First-principles data

With r2SCAN, we obtain for Au4BaAs2 (space group C2/m) a volume of the conventional unit cell (14 atoms) of 346.3 Å³.